Simulation summary

monoclinic calcium phosphide (space group C2/m, #12) by r2SCAN+rVV10 => elastic tensor component C46 -0.8 GPa
orthorhombic CuSmTeS (space group Pbca, #61) by r2SCAN => elastic tensor component C44 34.9 GPa, elastic tensor component C55 45.8 GPa, elastic tensor component C66 30.1 GPa
triclinic Mo3InMgLiO12 (space group P-1, #2) by r2SCAN => elastic tensor component C24 4.6 GPa, elastic tensor component C25 -3.2 GPa, elastic tensor component C26 3.2 GPa, elastic tensor component C34 10.9 GPa, elastic tensor component C35 -3.9 GPa, elastic tensor component C36 2.6 GPa
Cr3RhS6 (space group R-3) by r2SCAN => elastic tensor component C15 -2.6 GPa